{"compound": "tetradymite-type Sb2Te2Se", "space_group": "R-3m", "system": "temperature: 300", "method": "HSE06+D3", "HSE06 BTE lattice thermal conductivity κL in the best-conducting direction at 300 K [W/(m K)]": 3.19, "isotopically pure mean κL at 300 K (HSE06, BTE) [W/(m K)]": 2.37, "relative contribution of four-phonon processes to the scattering of heat-carrying modes at 300 K, from the Boltzmann transport equation with HSE06 [%]": 10.0, "phonon mean free path at 50% cumulative lattice thermal conductivity at 300 K (BTE, HSE06) [nm]": 21.6, "κL along a at 300 K (HSE06, BTE) [W/(m K)]": 3.19, "lattice thermal conductivity along the b axis at 300 K from the Boltzmann transport equation with HSE06 [W/(m K)]": 3.19}
{"compound": "Li₃NbS₄", "space_group": "P-43m, no. 215", "system": "temperature: 300", "method": "HSE06", "HSE06 BTE lattice thermal conductivity κL in the best-conducting direction at 300 K [W/(m K)]": 2.15, "isotopically pure mean κL at 300 K (HSE06, BTE) [W/(m K)]": 2.15, "relative contribution of four-phonon processes to the scattering of heat-carrying modes at 300 K, from the Boltzmann transport equation with HSE06 [%]": 32.8, "phonon mean free path at 50% cumulative lattice thermal conductivity at 300 K (BTE, HSE06) [nm]": 24.0, "κL along a at 300 K (HSE06, BTE) [W/(m K)]": 2.15, "lattice thermal conductivity along the b axis at 300 K from the Boltzmann transport equation with HSE06 [W/(m K)]": 2.15}
{"compound": "Be4SeO7", "space_group": "F-43m", "system": "temperature: 300", "method": "HSE06", "HSE06 BTE lattice thermal conductivity κL in the best-conducting direction at 300 K [W/(m K)]": 61.73, "isotopically pure mean κL at 300 K (HSE06, BTE) [W/(m K)]": 63.72, "relative contribution of four-phonon processes to the scattering of heat-carrying modes at 300 K, from the Boltzmann transport equation with HSE06 [%]": 3.1, "phonon mean free path at 50% cumulative lattice thermal conductivity at 300 K (BTE, HSE06) [nm]": 143.2, "κL along a at 300 K (HSE06, BTE) [W/(m K)]": 61.73, "lattice thermal conductivity along the b axis at 300 K from the Boltzmann transport equation with HSE06 [W/(m K)]": 61.73}
{"compound": "chalcopyrite BeGeP₂", "method": "HSE06", "HSE06 BTE lattice thermal conductivity κL in the best-conducting direction at 300 K [W/(m K)]": 72.91}